formula  space group  system  functional  result
Li4Y3BiSe8  R-3m, #166  -  r2SCAN  square root of the c-axis mean-square displacement (MSD) of Se at 298 K 0.100 angstrom; root-mean-square displacement of selenium perpendicular to the c axis at 298 K 0.099 angstrom
Cs2AgICl6  I4/mmm, #139  -  HSE06  calculated Eg (direct) 0.60 eV; calculated band gap with SOC 0.30 eV; calculated lowest direct bandgap including spin-orbit interaction 0.35 eV
Ti3Cu2  I4/mmm, #139  -  r2SCAN  CIE 1976 lightness 79; a* (CIELAB colour) 4; b* coordinate in CIELAB colour space 1; C*ab 4
Ta2NiRh5  Pbam, #55  -  r2SCAN  average QTAIM atomic volume of Ta 12.2 Å³; average QTAIM atomic volume of Ni 11.5 Å³; average QTAIM atomic volume of Rh 15.3 Å³
Sr6As3O2  I4/mmm, #139  -  r²SCAN+rVV10  average QTAIM charge of Sr 1.44 e; average QTAIM charge of As -1.86 e; average QTAIM charge of O -1.52 e
Sc4SiTe3  P2/c, #13  (121) facet  r2SCAN  surface energy per unit area 0.54 J/m2
ordered GeSe0.5S0.5  R3m, #160  -  r²SCAN and r²SCAN+rVV10  highest polar LO phonon frequency 355 cm^-1
Gd3ReO7  Cmcm, #63  -  r2SCAN  average QTAIM charge of Gd 2.18 e; average QTAIM charge of Re 2.57 e; average QTAIM charge of O -1.30 e